Calculations on Mg₃O₂Se [P-3m1] with DFT (PBEsol) yield a volume of the conventional unit cell (6 atoms) of 76.37 Å³.
With r2SCAN+rVV10, we obtain for BeZn₂Te₃ [Imm2] a volume of the conventional unit cell (12 atoms) of 313.1 Å³ and a volume per atom of 26.09 Å³.
With r2SCAN meta-GGA, we obtain for K2B6H6 [Fm-3m] a volume of the conventional unit cell (56 atoms) of 677.6 Å³.
With SCAN, we obtain for Co₃Fe₂Ge [P-3m1] a volume of the conventional unit cell (Z = 1) of 68.57 Å³.
With rev-vdW-DF2, we obtain for GaSe [C2/m] a volume of the conventional unit cell (Z = 4) of 199.1 Å³ and a volume per atom of 24.89 Å³.
With r2SCAN meta-GGA, we obtain for Mg₂Y₂BaC₃ [P2₁/m] a volume of the conventional unit cell of 1049 Å³ and a number of atoms in the cell of 48.
With PET-MAD-S 1.6 (machine-learned potential), we obtain for GaBSb₂ [R3m] a volume of the conventional unit cell (hexagonal axes) of 277.6 Å³ and a number of atoms in the cell of 12.
Calculations on Al₄PdSc [Cmcm] with r2SCAN meta-GGA yield a volume of the conventional unit cell of 413.3 Å³, a number of atoms in the cell of 24 and a volume per atom of 17.22 Å³.
Calculations on CaZrSb2 [R-3m] with DFT-LDA yield a volume of the conventional unit cell (hexagonal axes, Z = 3) of 314.6 Å³ and a volume per atom of 26.22 Å³.
With HSE06+D3, we obtain for RhAlBr6 [C2] a volume of the conventional unit cell (Z = 2) of 438.3 Å³ and a volume per atom of 27.40 Å³.
With r2SCAN meta-GGA, we obtain for Co3GeAs2 [P-62m] a volume of the conventional unit cell of 83.40 Å³ and a number of atoms in the cell of 6.
With DFT (PBEsol), we obtain for Al2CO [P-6m2] a volume of the conventional unit cell (4 atoms) of 41.99 Å³.
With r2SCAN+rVV10, we obtain for Zn₂AgPd₂Ca [P-3m1] a volume of the conventional unit cell (6 atoms) of 107.2 Å³ and a volume per atom of 17.87 Å³.
With r2SCAN meta-GGA, we obtain for La2SnS5 [Pbam] a volume of the conventional unit cell of 364.5 Å³, a number of formula units Z of 2 and a volume per atom of 22.78 Å³.
With DFT (PBEsol), we obtain for inverse spinel ferrous orthotitanate [Imma] a volume of the conventional unit cell (28 atoms) of 289.0 Å³.
Calculations on CoPd₃Se₂Te₂ [P3m1] with DFT (PBE) yield a volume of the conventional unit cell (Z = 1) of 155.1 Å³ and a volume per atom of 19.39 Å³.